First-principles data

Calculations on V$_{\mathrm{Mg}}$ in Ba$_3$MgSb$_2$O$_9$ (space group No. 194) with r²SCAN with HSE06 band edges yield a number of unpaired spins in charge state -1 of 1 and a number of unpaired spins in charge state -2 of 0.00.
Calculations on TiMnGa (space group P63/mmc) with DFT-r2SCAN yield a logarithmic derivative of the magnetic moment with respect to volume of 1.02 and a bulk modulus of elasticity of 106 GPa.
With r²SCAN with HSE06 band edges, we obtain for interstitial Sn in HfSnO4 (space group Cmmm) (in the growth that favours it most) (remark: further charges may be stable) an energy of formation for net charge +4 with the electron chemical potential at the VBM of -5.96 eV, an energy of formation for net charge +3 with the electron chemical potential at the VBM of -2.69 eV and an energy of formation for net charge 0 with the electron chemical potential at the VBM of 7.11 eV.
With DFT-r2SCAN, we obtain for CaLa$_2$Ga (space group No. 63) a density of states at the Fermi energy of 0.88 per eV per atom.
Calculations on Bi$_2$NbO$_5$F (space group No. 29) with DFT-r2SCAN yield an α$_e$ of 2.64, an electron-polaron binding energy E$_b$ of 159 meV, an electron effective mass including polaronic renormalisation of 1.7 m0 and an average longitudinal optical (LO) phonon energy of 61 meV.
Calculations on interstitial Sn in spinel Sn3N4 (space group Fd-3m) (in equilibrium with the phases into which the crystal would decompose) with r²SCAN with HSE06 band edges (remark: further charges may be stable) yield an energy of formation for net charge +2 with the electron chemical potential at the VBM of 2.65 eV, an energy of formation for net charge +1 with the electron chemical potential at the VBM of 4.25 eV and an energy of formation for net charge 0 with the electron chemical potential at the VBM of 5.88 eV.
With DFT-r2SCAN, we obtain for La$_3$Y$_2$Ga$_3$O$_{12}$ (space group No. 230) an average phonon frequency of the La atoms of 136 1/cm, an average phonon frequency of the Y atoms of 203 1/cm, an average phonon frequency of the Ga atoms of 244 1/cm and an average phonon frequency of the O atoms of 408 1/cm.
With r²SCAN+U, we obtain for Y$_2$NiB$_4$O$_{10}$ (space group No. 14) (absolute temperature 600 K) a size of cubic forces relative to harmonic forces in per cent for classical thermal motion of 15, a percentage contribution of four-phonon processes to the scattering of heat-carrying phonons of 5 and a percent of lattice heat conduction due to interband phonon tunneling of 16.
Calculations on Ce$_2$Mn$_3$Cu$_9$P$_7$ (space group No. 174) with DFT-r2SCAN yield a magnetic moment per atom of 0.0 Bohr magnetons per atom.
Calculations on BaSrCuP$_2$ (space group No. 36) (under biaxial strain of +2% in the (001) plane) with DFT-HSE06 yield a D(E) averaged from about 0.2 eV below to about 0.2 eV above E$_F$ of 0.382 states/eV per atom.
With DFT-r2SCAN, we obtain for Y2NiIr4P3 (space group P-4m2) a first-neighbor distance r(Ir–P) of 2.25 Å, a first-neighbor distance r(Ni–Ir) of 2.38 Å and a first-neighbor distance r(Y–Ir) of 3.06 Å.
With r²SCAN+rVV10, we obtain for AgInSeS (space group No. 9) a vibrational free energy F$_{vib}$ at T = 50 K of 26 meV per atom, a vibrational free energy F$_{vib}$ at T = 100 K of 19 meV per atom, a vibrational free energy F$_{vib}$ at T = 200 K of -8 meV per atom, a vibrational free energy F$_{vib}$ at T = 298 K of -45 meV per atom, a vibrational free energy F$_{vib}$ at T = 600 K of -204 meV per atom and a vibrational free energy F$_{vib}$ at T = 1000 K of -472 meV per atom.
Calculations on Ta$_2$Pd$_9$Sn (space group No. 123) with DFT-r2SCAN yield a ρλ product along the least favorable axis of 38.6 ×10⁻¹⁶ Ω m².
Calculations on Sr$_3$Ga$_2$N$_4$ (space group No. 52) with DFT-r2SCAN yield an E above hull of 0.0 meV per atom, an E$_{coh}$ per atom of 4.15 eV/atom and a density ρ of 5.24 g/cc. In experiments on it, the density is 5.204 g/cm³ (orthorhombic, X-ray density).
With r²SCAN+rVV10 shifted to the HSE06 gap, we obtain for AgIn$_5$Te$_4$Se$_4$ (space group No. 111) a theoretical absorption onset relative to the band gap of 0.21 eV, a threshold energy for direct absorption of 10 per micrometer of 2.23 eV, an absorption coefficient at 589 nm from direct transitions of 6.0 per μm and a maximum theoretical PV efficiency for a 0.5-micrometer-thick absorber (direct absorption only) of 19.7 %.
With r²SCAN+rVV10, we obtain for fibrous red P (space group P-1) (at 300 K) a phonon thermal conductivity (κ$_{ph}$) of 6.4 W/(m·K), an isotopically pure lattice thermal conductivity of 6.4 W/(m·K), a κ$_{ph}$ with boundary scattering for 100 nm grains of 4.2 W/(m·K), a phonon thermal diffusivity of 4.1 mm²/s, a C$_V$/V of 1.55 MJ/(m³ K) and a heat-capacity-weighted phonon–phonon linewidth in per cent of frequency of 0.74. As measured, P (white phosphorus, I-43m) has a thermal conductivity of 0.235 W/(m K) (300 K).